Compound, Space group, Functional, Result
trigonal SrMgCu2Zn2, P-3m1, LDA, unit-cell volume 108.7 Å³; number of atoms in the cell 6; volume per atom 18.11 Å³
beta-lithium aluminide, -, GGA-PBEsol, unit cell volume 252.4 Å³; number of atoms in the cell 16
BaSr2PdO5, Immm, PET-MAD-S 1.6 (machine-learned potential), unit cell volume 275.8 Å³; number of atoms in the cell 18
tetragonal Pb4PuTe5, I4/mmm, r²SCAN+rVV10, cell volume V 679.8 Å³; number of formula units Z 2
orthorhombic Ti3SiC4, Immm, r²SCAN, unit cell volume 153.3 Å³; number of formula units Z 2
In4Sb3N, P-43m, PET-OMat-S (machine-learned potential), unit cell volume 242.5 Å³; number of atoms in the cell 8
cubic Cu3Ge (copper germanide), Pm-3m, PET-OMAD-S (machine-learned potential), unit-cell volume 48.92 Å³; number of atoms in the cell 4; volume per atom 12.23 Å³
monoclinic Na2CN2 (disodium cyanamide), C2/m, GAM, unit cell volume (Z = 2) 135.9 Å³; volume per atom 13.59 Å³